Computed values

cristobalite-type boron arsenate
functional: r²SCAN
largest longitudinal e: 0.36 C/m²
largest longitudinal d: 3.4 pC/N
largest shear d: 11.7 pC/N
size of hydrostatic d: 0.0 pC/N
largest longitudinal g: 67.2 mV m/N
largest thickness coupling k2: 1.9 %

SrNi4Ga6 (space group P-6m2)
functional: r²SCAN
colour CIELAB (L*): 82
colour CIELAB (a*): 0.00
colour CIELAB (b*): 14
colour CIELAB (C*): 14